formula, symmetry, theory, result
Mn3F8, No. 2, r²SCAN+U, cell volume (Z = 1) 138.3 Å³; volume per atom 12.57 Å³
cubic antiperovskite Ca3NBi, -, SevenNet-0 (machine-learned potential), cell volume V (5 atoms) 119.0 Å³
Fe3CoGa, No. 8, r2SCAN, unit cell volume 239.2 Å³; number of formula units Z 4
Cs4BaI6, Immm, r²SCAN+rVV10, volume of the unit cell (22 atoms) 1058 Å³; volume per atom 48.08 Å³